Computed values

| formula | symmetry | theory | magnetic moment per formula unit [μB] |
|---|---|---|---|
| LaNi$_2$H$_6$ | P6/mmm | r²SCAN | 0.00 |
| Rb$_3$AgAu$_3$ | Cmcm | r²SCAN | 0.00 |